First-principles data

At the DFT-LDA level, PtPdSrBaH8 [Cm] (remark: doubtful: it includes the strain energy of another functional's geometry) shows an energy relative to the composition-weighted average of Ba2PdPtH8 and Sr2PdPtH8 in their C2/m forms of 1.825 meV/atom.